DFT results

r2SCAN with HSE06 band edges gives a zirconium interstitial (Zrᵢ) in Y₄Zr₃O₁₂ (#2) a number of unpaired electrons in the +4 charge state of 0.00, a number of unpaired electrons in the +3 charge state of 1, a number of unpaired electrons in the +2 charge state of 0.00, a number of unpaired electrons in the +1 charge state of 1 and a number of unpaired electrons in the -1 charge state of 1.
r2SCAN with HSE06 band edges predicts that an oxygen interstitial (Oᵢ) in Sr₇Hf(BO₃)₆ (#148) (remark: further charges may be stable) has a number of unpaired electrons in the 0 charge state of 0.00, a number of unpaired electrons in the -1 charge state of 1 and a number of unpaired electrons in the -2 charge state of 0.00.